Simulation summary

Within HSE, SnP₂S₆ [R3, #146] is found to have a unit-cell volume (hexagonal axes, 27 atoms) of 708.2 Å³.

Within r2SCAN+U, NiMgK₂F₆ [P4/mmm, #123] is found to have a unit-cell volume (Z = 1) of 127.8 Å³.

RuCuLaGe₂ [F222, #22] was studied in r2SCAN+rVV10, where its cell volume V equals 366.8 Å³ and its number of atoms in the cell equals 20.

LiGe2SiP3 [Pmc21] was studied in r²SCAN, where its unit-cell volume (14 atoms) equals 281.5 Å³.